Simulation summary

a-Cu-Ni-P (19 at.% Ni and 15 at.% P, balance Cu) was studied in r²SCAN (remark: a learned potential made the glass; this method failed its lab check), where its total thermal conductivity at 300 K equals 6.60 W/(m K), its electronic thermal conductivity at 300 K equals 5.84 W/(m K) and its vibrational thermal conductivity at 300 K equals 0.76 W/(m K).
Nb2WGa2 (P4/mbm) was studied in r²SCAN, where its resistivity times mean free path along worst axis equals 31.9 ×10⁻¹⁶ Ω m².
Within r²SCAN, monoclinic Eu2MgMoO6 (C2/m, monoclinic) is found to have a site moments (Eu) of 6.49 μB and a site moments (Mo) of 0.36 μB.
Within r²SCAN, the (102) surface of Mn2NiBe (P4/nmm) is found to have a surface energy of 2.1 J/m2.
Within r²SCAN, IrF4 (Fdd2) (at 300 K) is found to have a lattice thermal conductivity within one 100 nm grain (a) of 3.4 W/(m K), a lattice thermal conductivity within one 100 nm grain (b) of 4.0 W/(m K) and a lattice thermal conductivity within one 100 nm grain (c) of 1.6 W/(m K).
Within HSE, H on O's site in amorphous Si2N2O (remark: this method missed its lab check in oxides; a learned potential made the glass; only 2 of 6 sites gave a value) is found to have a standard deviation over sites of the vertical level above valence band (charge +1 to 0) of 0.30 eV.
hexagonal MgPdPt (P63/mmc, hexagonal) was studied in r²SCAN, where its mean Bader basin volume (Mg) equals 5.2 Å³, its mean Bader basin volume (Pd) equals 19.5 Å³ and its mean Bader basin volume (Pt) equals 21.4 Å³.
hexagonal Th7Co3 (P63mc, hexagonal) was studied in r²SCAN, where its shear modulus equals 22.8 GPa, its Young's modulus equals 62.0 GPa, its Poisson ratio equals 0.36, its density equals 11.8 g/cm³, its hydrostatic bulk modulus equals 73.7 GPa and its universal anisotropy index equals 0.14.
RbZnScSe3 (Cmcm) was studied in r2SCAN+rVV10, where its volume equals 26 Å³/atom.
The (11-20) surface of rhombohedral Mg2Cd3S3Se2 (R3m, rhombohedral) (film 4.1 angstroms in thickness) was studied in HSE, where its calculated smallest direct gap equals 3.342 eV.
Within r²SCAN, the (0001) surface of rhombohedral Ba3(AsO4)2 (R-3m, rhombohedral) (Ba-terminated, with 3 O beneath) is found to have a tensile surface stress averaged over directions of 0.4 N/m.
Within HSE, orthorhombic Mg2PdBi2 (Ibam, orthorhombic) is found to have a calculated band gap of 0.0 eV.
tetragonal LuCrO4 (I4122, tetragonal) was studied in r2SCAN+U, where its gap slope with pressure equals 1.0 meV/GPa, its calculated gap slope with log volume equals -0.14 eV, its calculated least direct gap slope with log volume equals -0.12 eV, its log moment slope with log volume equals 0.38 and its hydrostatic bulk modulus equals 147 GPa.
Within PBEsol+U, tetragonal FeRhNbO6 (P42nm, tetragonal) is found to have an electronic permittivity of 16.1, an ionic permittivity of 39.8, a refractive index of 4.02, a birefringence of 0.376, a reflectance below the gap of 0.362 and an electronic polarisability of 19.5 Å³ per formula unit.
Within r²SCAN, tetragonal Ti3Fe2Co (P4/mmm, tetragonal) is found to have a site moments (Fe) of 1.25 μB and a site moments (Co) of 1.30 μB.
orthorhombic Ag2CdI2Br2 (Pmn21, orthorhombic) was studied in r2SCAN+rVV10, where its field gradient Vzz (Ag) equals -1.72 ×10²¹ V/m², its field gradient's asymmetry (Ag) equals 0.99, its field gradient Vzz (Cd) equals 1.63 ×10²¹ V/m², its field gradient's asymmetry (Cd) equals 0.85, its field gradient Vzz (Br) equals -16.4 ×10²¹ V/m² and its field gradient's asymmetry (Br) equals 0.78.
Within r²SCAN, rhombohedral NaSmS2 (R-3m, rhombohedral) is found to have a lattice thermal conductivity in its best direction at 300 K by the Boltzmann equation in r2SCAN of 4.49 W/(m K).
Within v2-sregTM, orthorhombic Ti3NbMn4 (Pmmm, orthorhombic) (+2.25% [010]/[100] shear strain) is found to have a calculated band gap of 0.0 eV.
hexagonal YNi2Ga3 (P6/mmm, hexagonal) was studied in r²SCAN (remark: metallic, and in good metals electrons carry most of the heat), where its bulk over shear modulus equals 1.68, its longitudinal sound speed equals 5.52 km/s, its transverse sound speed equals 3.18 km/s, its mean sound speed equals 3.53 km/s, its Debye temperature equals 423 K and its minimum lattice thermal conductivity equals 1.1 W/(m K).
Within r²SCAN, rhombohedral Cu6Zn8Al (R-3, rhombohedral) is found to have a states at the Fermi level per eV per atom of its element (Cu 3d) of 0.072, a states at the Fermi level per eV per atom of its element (Zn 3d) of 0.008 and a states at the Fermi level per eV per atom of its element (Al 3p) of 0.54.
Within HSE, tetragonal Ba8As5F (I-4, tetragonal) is found to have an electronic permittivity of 7.61, a refractive index of 2.76, a birefringence of 0.105, a reflectance below the gap of 0.219 and an electronic polarisability of 77.9 Å³ per formula unit.
Within r2SCAN+rVV10, monoclinic Mn2VSe6 (C2/m, monoclinic) (for T = 600 K) is found to have a cubic forces at classical thermal displacements percent of harmonic of 29, a four phonon percent of heat carrying phonons scattering of 17 and a tunnelling percent of conductivity of 7.
K2YPd5As2 (I4/mmm) was studied in r²SCAN, where its shear modulus equals 18 GPa and its Young's modulus equals 44 GPa.
Within GGA-PBEsol, LaTaO4 (I41/a) (+1.2% biaxial strain in the (001) plane) is found to have a lowest optical phonon at the zone centre (negative if imaginary) of 65.89 cm⁻¹.
rhombohedral Na2BiNbO6 (R3, rhombohedral) was studied in r²SCAN, where its density equals 5.41 g/cm³, its energy above competing phases equals 45 meV/atom and its cohesive energy equals 4.76 eV/atom.
rhombohedral Sr3LaNb3O12 (R3, rhombohedral) was studied in r²SCAN, where its refractive indices for light polarised (across c) equals 2.185 and its refractive indices for light polarised (along c) equals 2.003.
The N self-interstitial in monoclinic GaAl3N4 (Cm, monoclinic) was studied in r2SCAN with HSE06 band edges, where its unpaired electrons (charge +3) equals 0.00, its unpaired electrons (charge +2) equals 1, its unpaired electrons (charge +1) equals 2, its unpaired electrons (charge 0) equals 1 and its unpaired electrons (charge -1) equals 0.00.
Within r²SCAN, trigonal Y4Co3 (P-3, trigonal) is found to have a states at the Fermi level of 0.48 per eV per atom.
Within HSE06+BSE, the (100) surface of orthorhombic LiInS2 (Pna21, orthorhombic) (film 3.4 angstroms in thickness) is found to have a binding energy of the lowest direct exciton of 1.848 eV and an energy of the lowest bright exciton of 1.725 eV.
monoclinic Ag3AlF6 (C2/m, monoclinic) was studied in r2SCAN+rVV10, where its shear modulus equals 18 GPa and its Young's modulus equals 51 GPa.
tetragonal Cu2FeBr4 (I-42m, tetragonal) was studied in r2SCAN+U+rVV10, where its effective density of valence states at 300 K equals 2.9e+20 per cm³, its distance to the next valence band of its spin equals 0.00 eV and its distance to the valence top of the other spin equals 0.08 eV.
orthorhombic La3BS6 (Cmc21, orthorhombic) was studied in r²SCAN, where its rms displacement along one axis at 298 K (La) equals 0.096 Å, its rms displacement along one axis at 298 K (B) equals 0.095 Å and its rms displacement along one axis at 298 K (S) equals 0.100 Å.